Calculated properties

Ba₂YBiO₆ (R-3); r²SCAN; volume of the unit cell (hexagonal axes) 476.1 Å³; number of atoms in the cell 30
Sc₆Sb₅Se (C2/m); PET-OMAD-S (machine-learned potential); volume of the unit cell (Z = 2) 567.7 Å³
Al₃N₂As (P3m1); GGA-PBE; volume of the unit cell (Z = 1) 83.37 Å³
Y₃AuZn₂ (P4/mmm); GGA-PBEsol; volume of the unit cell (6 atoms) 131.7 Å³; volume per atom 21.94 Å³
NpCo₂ (Fd-3m); GGA-PBEsol (remark: doubtful: the run may have ended in a false, metastable or unconverged electronic or spin state); volume of the unit cell 305.0 Å³; number of atoms in the cell 24
RhPd₃Zn₄ (Im-3m); r²SCAN; volume of the unit cell (16 atoms) 219.2 Å³
HgInPSe (R3m); r2SCAN+rVV10; volume of the unit cell (hexagonal axes, Z = 3) 323.8 Å³; volume per atom 26.98 Å³
RbBF₄ (rubidium tetrafluoroborate) (Cmcm); SevenNet-0+D3(BJ) (machine-learned potential); volume of the unit cell (Z = 4) 432.3 Å³